- Cs2O [Pnnm]: PBEsol E − E(R-3m) 67.55 meV/atom